PBEsol+DMFT predicts that Ni2SnSb [P-6m2] has an electronic specific heat coefficient Cel/T of 6.344 mJ/(mol K²).
DFT (r2SCAN) gives HfNbSi [I4/mmm] a distance to the convex hull of 30 meV/atom, a cohesive energy Ec of 6.56 eV per atom, a Fermi-level density of states of 0.45 per eV per atom, a band-structure Sommerfeld coefficient γ_band of 3.21 mJ/(mol K²), a crystal density of 9.36 g cm⁻³ and a formation energy with SOC of -0.741 eV per atom.
PET-OMAD-S (machine-learned potential) predicts that ScWN3 [P21/m] has a softest optical mode frequency at q = 0 (negative if unstable) of 85.34 cm⁻¹, a coefficient of linear expansion at 300 K averaged over the three principal axes of 8.941 ×10⁻⁶ K⁻¹, a thermodynamic Grüneisen parameter γth at 300 K of 0.893, a Cp at 300 K of 90.15 J/(mol K) and a standard entropy at 298.15 K of 90.45 J/(mol K).
DFT (r2SCAN) gives Y2Nb3Si4 [P2_1/c] a distance to the convex hull of 0.0 meV/atom, a cohesive energy Ec of 6.00 eV per atom, a Fermi-level density of states of 0.47 per eV per atom, a band-structure Sommerfeld coefficient γ_band of 9.90 mJ/(mol K²) and a crystal density of 5.82 g cm⁻³.
DFT (r2SCAN) gives Sr2Zn3SnGe4 [P-4m2] a distance to the convex hull of 82 meV/atom, a cohesive energy Ec of 3.00 eV per atom, a Fermi-level density of states of 0.21 per eV per atom, a band-structure Sommerfeld coefficient γ_band of 5.0 mJ/(mol K²), a crystal density of 5.88 g cm⁻³ and a formation energy with SOC of -0.325 eV per atom.
DFT (r2SCAN) gives Zr2Ga3 [Fdd2] a distance to the convex hull of 0.0 meV/atom, a cohesive energy Ec of 4.67 eV per atom, a Fermi-level density of states of 0.46 per eV per atom, a band-structure Sommerfeld coefficient γ_band of 5.40 mJ/(mol K²) and a crystal density of 7.25 g cm⁻³.
r2SCAN+rVV10 gives RbAuScTe3 [P21/m] a distance to the convex hull of 56 meV/atom, a cohesive energy Ec of 3.68 eV per atom, a Fermi-level density of states of 0.29 per eV per atom, a band-structure Sommerfeld coefficient γ_band of 4.14 mJ/(mol K²), a crystal density of 6.14 g cm⁻³ and a formation energy with SOC of -0.953 eV per atom.
DFT (r2SCAN) gives MnN [F-43m] a distance to the convex hull of 149 meV/atom, a cohesive energy Ec of 4.45 eV per atom, a Fermi-level density of states of 0.69 per eV per atom, a band-structure Sommerfeld coefficient γ_band of 3.28 mJ/(mol K²) and a crystal density of 5.22 g cm⁻³.
DFT (r2SCAN) predicts that Y6Ag5Bi [Immm] has a distance to the convex hull of 58 meV/atom, a cohesive energy Ec of 3.85 eV per atom, a Fermi-level density of states of 0.70 per eV per atom, a band-structure Sommerfeld coefficient γ_band of 19.8 mJ/(mol K²), a crystal density of 7.17 g cm⁻³ and a formation energy with SOC of -0.396 eV per atom.
a learned potential, harmonic, at constant volume, without any electrons' part, on a structure that the potential relaxed and DFT didn't predicts that SrLa2ZnO5 [P4/ncc] has a constant-volume heat capacity CV at 298 K (MLIP, harmonic approximation) of 191.7 J/(mol K).
DFT (r2SCAN) predicts that Rh2MnSi [P4/mmm] has a distance to the convex hull of 78 meV/atom, a cohesive energy Ec of 5.36 eV per atom, a Fermi-level density of states of 0.34 per eV per atom, a band-structure Sommerfeld coefficient γ_band of 3.16 mJ/(mol K²) and a crystal density of 9.05 g cm⁻³.
DFT (r2SCAN) predicts that PtTi3N2 [P6_3/mmc] has a distance to the convex hull of 52 meV/atom, a cohesive energy Ec of 6.47 eV per atom, a Fermi-level density of states of 0.43 per eV per atom, a band-structure Sommerfeld coefficient γ_band of 6.12 mJ/(mol K²), a crystal density of 8.72 g cm⁻³ and a formation energy with SOC of -1.578 eV per atom.
DFT (r2SCAN) predicts that Zr2Ti3Ga4 [P2_1/c] has a distance to the convex hull of 0.0 meV/atom, a cohesive energy Ec of 4.71 eV per atom, a Fermi-level density of states of 0.58 per eV per atom, a band-structure Sommerfeld coefficient γ_band of 12.33 mJ/(mol K²) and a crystal density of 6.34 g cm⁻³.
DFT (r2SCAN) gives La8Pd4O21 [P6_3cm] a distance to the convex hull of 10 meV/atom, a cohesive energy Ec of 5.73 eV per atom, a Fermi-level density of states of 0.58 per eV per atom, a band-structure Sommerfeld coefficient γ_band of 44.9 mJ/(mol K²) and a crystal density of 6.79 g cm⁻³.
DFT (r2SCAN) gives Ca2PtGa12 [P4/mmm] a distance to the convex hull of 4 meV/atom, a cohesive energy Ec of 3.34 eV per atom, a Fermi-level density of states of 0.26 per eV per atom, a band-structure Sommerfeld coefficient γ_band of 9.0 mJ/(mol K²), a crystal density of 6.38 g cm⁻³ and a formation energy with SOC of -0.415 eV per atom.
DFT (r2SCAN) gives SrN2 [I4/mmm] a softest optical mode frequency at q = 0 (negative if unstable) of 247.7 cm⁻¹, a coefficient of linear expansion at 300 K averaged over the three principal axes of 16.26 ×10⁻⁶ K⁻¹, a CTE perpendicular to c at 300 K of 19.65 ×10⁻⁶ K⁻¹, a linear expansion coefficient α∥c at 300 K of 9.483 ×10⁻⁶ K⁻¹, a thermodynamic Grüneisen parameter γth at 300 K of 1.658 and a Cp at 300 K of 62.22 J/(mol K).